Calculated properties

NbWNO7 (Imm2) | r²SCAN+D4 | volume of the conventional unit cell (Z = 2): 243.2 Å³
Zn6SeTe5 (P-4m2) | WC | conventional cell volume: 333.1 Å³ | number of formula units Z: 1
Ga5AlN6 (P3m1) | PET-OMAD-S+D3(BJ) (machine-learned potential) | unit cell volume: 132.5 Å³ | number of atoms in the cell: 12
MnCd2Zn5O8 (P3m1) | DFT (PBEsol) | volume of the conventional unit cell: 206.5 Å³ | number of atoms in the cell: 16
CaGaSnH (P3m1) | TPSS | cell volume (Z = 1): 81.01 Å³ | volume per atom: 20.25 Å³
wurtzite ZnTe (P6_3mc) | N12 | unit cell volume (4 atoms): 113.0 Å³ | volume per atom: 28.24 Å³
Cd6PAs3 (R-3m) | DFT-LDA | unit cell volume (hexagonal axes): 717.2 Å³ | number of atoms in the cell: 30
Ba2BiInS5 (Cmc2_1) | r²SCAN+rVV10 | unit cell volume: 978.2 Å³ | number of formula units Z: 4 | volume per atom: 27.17 Å³
In3SeF7 (P3m1) | rVV10 | cell volume V (Z = 1): 232.2 Å³ | volume per atom: 21.11 Å³
β′-TiNi2Al | DFT (PBE) | unit-cell volume: 205.2 Å³ | number of atoms in the cell: 16
AgInSe2O8 (C2/m) | GAM | cell volume V: 378.6 Å³ | number of formula units Z: 2
AlSiTe3 (P-31m) | rVV10 | volume of the conventional unit cell: 299.2 Å³ | number of formula units Z: 2
Mg3ZnO4 (C2/m) | rigid-ion Morse (force field) | unit cell volume (16 atoms): 150.5 Å³ | volume per atom: 9.408 Å³
TlAlTe2 (I4/mcm) | r²SCAN+rVV10 | volume of the conventional unit cell (Z = 4): 495.5 Å³
HfZr3S8 (I-42m) | DFT (PBE) | unit cell volume: 503.7 Å³ | number of formula units Z: 2
Mn3Ru4Zn (R-3m) | PET-OMat-S (machine-learned potential) | conventional cell volume (hexagonal axes): 320.5 Å³ | number of formula units Z: 3